- tetragonal Zr2RhPt3Si4 (space group P-4m2, No. 115): r2SCAN DOS(E_F) 0.23 per eV per atom
- Nb6WRh (space group I4/mmm): r2SCAN (remark: metallic, and in good metals electrons carry most of the heat) Pugh's ratio B/G 2.75, P-wave velocity V_P 5.48 km s⁻¹, sound velocity v_T (shear mode) 2.71 km s⁻¹, mean acoustic wave velocity 3.04 km s⁻¹, T_Debye 351 K, κ_L,min 0.91 W m-1 K-1
- monoclinic C7H5ClO2Ru (space group P21/c, No. 14): r2SCAN+rVV10 formation energy from the elements -0.28 eV atom⁻¹
- Zr2N2Se (space group P63/mmc), interstitial Zr, in the growth that favours it most: r2SCAN with HSE06 band edges (remark: further charges may be stable) formation energy with the Fermi level at midgap 3.72 eV
- (NH4)3Ta2(NH)3Cl7 (space group Cmcm): r2SCAN+rVV10 computed bandgap 2.59 eV
- orthorhombic HgBiOTe (space group Cmme, No. 67), under an applied pressure of 1.5 GPa: HSE06 computed bandgap 0.00 eV
- rhombohedral NaBiSe2 (space group R-3m, No. 166), neutral bismuth vacancy (V_Bi): r2SCAN+rVV10 vacancy-induced change in total magnetic moment 1 μB
- orthorhombic Li3MnO4 (space group Pmn21, No. 31), temperature: 600 K: r2SCAN+U median mean free path (MFP) of heat-conducting phonons 18 nm, median speed of heat-carrying phonons 3.3 km s⁻¹, thermal-conductivity-weighted median phonon lifetime 5.3 ps
- rhombohedral Y8GeSe3S3 (space group R-3m, No. 166): r2SCAN absorption cross section per particle volume (C_abs/V) for a small sphere immersed in water, 400 to 700 nm 30 μm²/μm³, absorption cross section per particle volume (C_abs/V) for a small sphere immersed in water, 700 to 1350 nm 11 μm²/μm³
- tetragonal V4MoSb4 (space group I4/m, No. 87): r2SCAN average spin moment per V atom including induced moments 1.25 μB
- tetragonal Co8Ir (space group I4/mmm, No. 139): r2SCAN absorptive part of the interband relative permittivity at 3 eV 18, absorptive part of the interband relative permittivity at 5 eV 5.3
- half-Heusler TiCoSb (space group F-43m), Ti vacancy, in the growth that favours it most: r2SCAN with HSE06 band edges formation energy at the VBM for charge state -1 2.41 eV, formation energy at the VBM for charge state -2 3.37 eV, formation energy at the VBM for charge state -3 4.31 eV, formation energy at the VBM for charge state -4 5.33 eV
- orthorhombic Ba2Ca2Sn3O10 (space group Cmce, No. 64): HSE06 computed direct band gap 3.31 eV, computed E_g^SOC 3.28 eV
- cubic BN: r2SCAN+D4 highest vibrational frequency at Γ including longitudinal-transverse optical splitting 1309 cm^-1, ν_LO(Γ) 1309 cm^-1 [experiment: zone-centre LO phonon 1305 cm⁻¹ (cubic, zinc blende, 298 K, Raman scattering)]
- monoclinic MnGaAm2O6 (space group P21/c, No. 14): r2SCAN+U E_above_hull 50 meV per atom, crystal density 9.99 g cm⁻³, formation enthalpy with spin-orbit coupling -2.736 eV atom⁻¹
- orthorhombic CaAu5In2 (space group Immm, No. 71): r2SCAN bare intraband plasma frequency ħω_p 5.56 eV, lowest unscreened intraband plasma energy over electric-field directions 5.04 eV, lowest plasmon energy 8.84 eV, plasmonic quality factor −ε_1/ε_2 at 633 nm 1.1, fraction of incident sunlight absorbed by an opaque specimen 26 %, luminous transmittance of a 10 nm thick film 28 %
- orthorhombic ThFe2Al10 (space group Cmcm, No. 63): r2SCAN modulus of rigidity 83.7 GPa, Young's modulus 197 GPa, ν 0.18, crystal density 4.99 g cm⁻³, K 101 GPa, universal anisotropic index 0.04
- hexagonal Ni2HfSb (space group P63/mmc, No. 194), (10-13) surface, non-spin-polarized: r2SCAN vacuum work function 4.35 eV
- monoclinic Tb(CH3ON)2(HCO2)3 (space group C2, No. 5): r2SCAN electron m* (∥ b) 3.3 m_0, electron mass parallel to the c-axis 16 m_0, electron effective mass perpendicular to the bc plane 28 m_0
- monoclinic RbK2HgF6 (space group P21/c, No. 14): r2SCAN electron DOS mass m_de 24 m_0, effective density of states in the conduction band at room temperature 3e+21 cm^-3, CB1–CB2 separation within the CBM spin channel 0.00 eV, valence-band density-of-states effective mass 19 m_0, VB effective density of states at room temperature 2.1e+21 cm^-3, separation of the two highest valence bands in the VBM spin channel 0.00 eV
- cubic Sr2ScAuO6 (space group Fm-3m, No. 225), under an applied pressure of 9 GPa: r2SCAN (remark: doubtful) harmonic mean of the directional hole effective masses 2.153 m_0
- tetragonal SiGe7 (space group P-4m2, No. 115), under an applied pressure of 4 GPa: r2SCAN lowest q = 0 optical phonon frequency ν_opt (minus sign if imaginary) 73.48 cm^-1
- B8 AlAs: PET-MAD-S 1.6 (machine-learned potential) compression modulus 90 GPa [experiment: bulk modulus 73 GPa (NiAs type, high-pressure phase, extrapolated to zero pressure, EDXD)]
- triclinic Cu2MnFeO4 (space group P-1, No. 2): r2SCAN+U cell volume per atom 11.5 A^3/atom
- RuMo2Se4 (space group P1): HSE06 computed direct band gap 1.11 eV, computed E_g^SOC 1.04 eV [experiment: RuMo2Se4 (Chevrel phase, R-3): band gap 1.3 eV]
- orthorhombic Ba6Sr2CaZn3 (space group Cmm2, No. 35): HSE06 isotropic aggregate V_S 1.544 km s⁻¹, elastic Debye temperature θ_D 140.8 K
- rhombohedral YNi8In3 (space group R3m, No. 160): r2SCAN bare intraband plasma frequency ħω_p 3.29 eV, lowest unscreened intraband plasma energy over electric-field directions 2.85 eV, lowest plasmon energy 13.67 eV, plasmonic quality factor −ε_1/ε_2 at 633 nm 0.61, fraction of incident sunlight absorbed by an opaque specimen 36 %, luminous transmittance of a 10 nm thick film 32 %
- CuAl0.25Fe0.75S2 (space group I-42d, No. 122), random substitutional alloy: r2SCAN formation energy from the elements -0.64 eV atom⁻¹
- tetragonal HfFe4P2 (space group P42/mnm, No. 136): r2SCAN EFG V_zz (Hf) 2.24 ×10²¹ V/m², EFG asymmetry parameter η at the Hf site 0.67, Hf NQCC (absolute value) 183 MHz, Hf NQR frequency ν_NQR (highest line) 37.3 MHz, EFG V_zz (Fe) -2.35 ×10²¹ V/m², EFG asymmetry parameter η at the Fe site 0.28
- orthorhombic Cs2AgTaS4 (space group Fddd, No. 70), temperature: 300 K: r2SCAN+rVV10 lattice component of thermal conductivity (κ_l) 0.47 W m-1 K-1, lattice thermal conductivity κ_l in the absence of isotopic disorder 0.47 W m-1 K-1, lattice contribution to the thermal conductivity with 100 nm grains 0.41 W m-1 K-1, thermal diffusivity of the lattice 0.39 mm²/s, volumetric heat capacity at constant volume 1.21 MJ/(m³ K), heat-capacity-weighted phonon–phonon linewidth in per cent of frequency 6.3
- orthorhombic Sr2ZnHfS5 (space group Cmc21, No. 36): HSE06 + SOC σ/τ at zero doping and T = 900 K 4.5e-05 ×10¹⁸ per Ω m s
- Rb2HgPo (space group Fm-3m): r2SCAN+rVV10 formation energy from the elements -0.81 eV atom⁻¹